Calculated properties

Crystal, Space group, Case, Theory, Result
VBa2N3, Cmce, -, DFT-HSE06, calculated band-gap energy 2.40 eV
RbBiF6, R-3, -, DFT-r2SCAN, energy above the convex hull 0.0 meV/atom; E_coh per atom 3.44 eV per atom; density ρ 5.07 g/cm^3; DFT+SOC formation energy -2.334 eV per atom
PtLa, P6_3/mmc, -, DFT-r2SCAN, bulk resistivity at room temperature 19.1 μΩ-cm
InSbS4, P2/m, -, r²SCAN+D3(BJ), minimum optical phonon frequency ω_min at the Γ point (imaginary modes negative) 73.04 cm^-1
Y4Ni3Pt, Pmm2, -, DFT-r2SCAN, interband imaginary permittivity ε″ at 3 eV 11; interband imaginary permittivity ε″ at 5 eV 5.8
MoTaC (100), P4/nmm, "top layer half a plane of MoTaC, then MoTaC", DFT-r2SCAN, work function 3.93 eV
Cd4MgSe5, I-4, -, DFT-HSE06, calculated band-gap energy 1.94 eV
AlFe2Nd, Pmma, -, DFT-r2SCAN, average volume per atom 18.4 Å3/atom
CrMg6S8, Fm-3m, -, DFT-r2SCAN, DOS at EF 0.68 per eV per atom
GaZr4PN2, P-6m2, "neutral P vacancy, supercell of 32 atoms", DFT-PBEsol, DOS within ~0.4 eV of EF 0.353 states/eV per atom
Cu3SnF8, C222, -, r²SCAN+U, enthalpy of formation -1.94 eV per atom
HgRuS2O8, P-1, -, DFT-HSE06, maximum magnitude of the atomic-sphere moment μ(Ru) 0.65 μ_B; maximum magnitude of the atomic-sphere moment μ(Hg) 0.40 μ_B
Pb2As2O7, C2/m, -, DFT-r2SCAN, enthalpy of formation -1.39 eV per atom
BeCdTe2, Pna2_1, -, HSE06+D3, enthalpy of formation -0.44 eV per atom
Ga3IrLa3Ge2, P-62m, -, DFT-r2SCAN, closest Ir–Ga contact distance 2.70 Å; closest Ga–Ge contact distance 2.95 Å; closest La–Ir contact distance 2.98 Å
θ-Al2O3, C2/m, Ga on Al's site next to a vacancy of Al, DFT-r2SCAN, acceptor ionization energy (0/−) 0.41 eV; (−/2−) charge transition level above the VBM 0.88 eV